Simulation summary

C14H6Mn2O6 (P-1) / r2SCAN+rVV10 / unit cell volume (Z = 1): 319.5 Å³
AlFe2O9Sb3 (Cmmm) / PBEsol / conventional cell volume: 320.4 Å³ / number of formula units Z: 2
B6K (Pm-3m) / PBE0 / unit-cell volume: 74.41 Å³ / number of formula units Z: 1
CsInP2Se7 (C2) / r2SCAN+rVV10 / unit-cell volume: 654.3 Å³ / number of formula units Z: 2
In3S6Sc (I4_1/amd) / r2SCAN+rVV10 / volume of the conventional unit cell: 1870 Å³ / number of atoms in the cell: 80
cubic HfO3Sr / PBE / unit cell volume: 70.88 Å³ / number of atoms in the cell: 5 / volume per atom: 14.18 Å³
Nb6I13F (Aea2) / r2SCANh / unit cell volume (Z = 4): 2967 Å³
fcc Cr / PBE / cell volume: 47.52 Å³ / number of atoms in the cell: 4